Computed values

1. AcVO4 (space group I41/amd), temperature: 1200: PET-MAD corrected by r2SCAN thermal expansion anisotropy (α_max − α_min along the cell axes) from 300 K to 1200 K in MD with a DFT-corrected potential 8.9 ×10⁻⁶ K⁻¹, magnitude of the mean linear thermal expansion coefficient from 300 to 1200 K 3.4 ×10⁻⁶ K⁻¹